Simulation summary

Cr2Sb3 in C2/m, Sb-121 Mossbauer data; DFT-r2SCAN; mean isomer shift against InSb -0.48 mm/s
ScFeCo2Sb2 in Pmn2_1, Sb-121 Mossbauer data; DFT-r2SCAN; mean isomer shift against InSb 2.35 mm/s